tungsten diboride (space group Pmmn) by DFT-r2SCAN (remark: metallic, and in good metals electrons carry most of the heat) → electronic thermal conductivity by Wiedemann Franz at 300 K 75 W/(m K), bulk over shear modulus 1.27, longitudinal sound speed 7.42 km/s, transverse sound speed 4.60 km/s, mean sound speed 5.07 km/s, Debye temperature 712 K, minimum lattice thermal conductivity 2.1 W/(m K)
Te3Se (space group C2/m) by r2SCAN+rVV10 → mean Bader basin volume (Te) 30.6 Å³, mean Bader basin volume (Se) 26.6 Å³
TiTaN2 (space group P63/mmc) by r2SCAN+rVV10 → density 10.66 g/cm³, energy above competing phases 64 meV/atom, cohesive energy 7.37 eV/atom, states at Fermi level 0.47 per eV per atom
Cu2CoLi (space group P-6m2) by DFT-r2SCAN → energy of formation 0.10 eV per atom
ordered In0.4Ga0.6P0.8Sb0.2 (space group R3m), (0001) biaxial strain, ε = +0.8% by r2SCAN+D3(BJ)-ATM → energy relative to the unstrained cell 1.463 meV/atom, mean in-plane stress, positive in tension 1.210 GPa
RuZn4Cd2 (space group I4/mmm) by DFT-r2SCAN → volume 16.8 Å³ per atom
Hg3ZnSe2Te2 (space group R3m) by rVV10 → energy of formation -0.16 eV per atom
Zr2LiGe2 (space group P4/mbm), spin-orbit: if heavy by DFT-r2SCAN → phonon-limited resistivity at 300 K along the best direction 38.59 μΩ cm, ratio of the highest to the lowest resistivity by direction 2.25, phonon-limited resistivity at 77 K by Ziman's formula in r2SCAN, with any correction for spin-orbit coupling 9.91 μΩ cm, rise of the phonon-limited resistivity with temperature at 300 K in r2SCAN, with any correction for spin-orbit coupling 0.361 % per K, Drude lifetime of the electrons at 300 K in r2SCAN, with any correction for spin-orbit coupling 11.7 fs, plasma energy in r2SCAN, with any correction for spin-orbit coupling 2.61 eV
ZnCa2Sb2 (space group Cmc21) by r2SCAN+rVV10 → field gradient Vzz (Zn) 2.04 ×10²¹ V/m², field gradient's asymmetry (Zn) 0.70, quadrupole coupling size (Zn) 6.02 MHz, highest NQR line (Zn) 1.67 MHz
Ti4IrPd3 (space group P4/mmm) by DFT-r2SCAN → bulk modulus 180 GPa
ordered ZnS0.8Te0.2 (space group I-4m2) by DFT-HSE06 → calculated band gap 1.96 eV
MgLiAsO4 (space group Cmcm) by DFT-r2SCAN → energy of formation -2.18 eV per atom
Al6AgCa (space group P4/mmm), neutral Al vacancy (5-fold site), calculated in a cell of 32 atoms by DFT (LDA) → density of states within about 0.4 eV of the Fermi level 0.292 states/eV per atom
SrSb2Sc2O7 (space group R32) by TASK → hole mass (harmonic mean over directions) 1.709 m_e
ReUB3 (space group P63/mmc), under uniaxial strain of +2.4% in the [11-20] direction by rMS-RPBEl → calculated band gap 0.00 eV
Ba3As4O (space group P21/c) by r2SCAN+rVV10 → field gradient Vzz (O) 1.11 ×10²¹ V/m², field gradient's asymmetry (O) 0.16, quadrupole coupling size (O) 0.687 MHz, highest NQR line (O) 0.205 MHz